DFT results

When AuAlS2 in C2/c, No. 15 ((001) in-plane biaxial strain of -1.5%) is calculated with PBEsol, the volume is 18.3 Å³ per atom.
When MnFeAl2 in P4/mmm, No. 123 is calculated with r²SCAN, the volume is 12.5 Å³ per atom.